[PET-OMAD-S (machine-learned potential)] Cd4ZnSTeSe3 in C2: conventional cell volume = 1093 Å³, number of atoms in the cell = 40
[r2SCAN+rVV10] K3AlTe3 in P2_1/c, no. 14: cell volume V (28 atoms) = 1034 Å³, volume per atom = 36.92 Å³
[GGA-PBEsol] Nb8Pd in Fmmm: unit cell volume (Z = 4) = 618.1 Å³, volume per atom = 17.17 Å³
[r²SCAN] KAg2PS4 in I-42m: volume of the conventional unit cell = 362.5 Å³, number of formula units Z = 2
[TM] YIn2GaN4 in P-42m: volume of the conventional unit cell = 120.6 Å³, number of formula units Z = 1
[r²SCAN] Ca2AlTaO6 in R-3: volume of the conventional unit cell (hexagonal axes, 30 atoms) = 333.3 Å³
[GGA-PBEsol] zinc-blende aluminum nitride: volume of the unit cell = 83.89 Å³, number of atoms in the cell = 8
[GGA-PBE] LiCuAl2 in P-3m1, no. 164: unit cell volume (Z = 1) = 77.52 Å³, volume per atom = 19.38 Å³